Calculated properties

Within r2SCAN, K3Ta3O6(BO3)2 [P-62m] is found to have a single-axis rms displacement u_rms (K, 0 K) of 0.060 Å, a single-axis rms displacement u_rms (Ta, 0 K) of 0.027 Å, a single-axis rms displacement u_rms (B, 0 K) of 0.051 Å and a single-axis rms displacement u_rms (O, 0 K) of 0.062 Å. Within r2SCAN, SrMgGe2O6 [C2/c] is found to have a single-axis rms displacement u_rms (Sr, 0 K) of 0.040 Å, a single-axis rms displacement u_rms (Mg, 0 K) of 0.050 Å, a single-axis rms displacement u_rms (Ge, 0 K) of 0.035 Å and a single-axis rms displacement u_rms (O, 0 K) of 0.056 Å.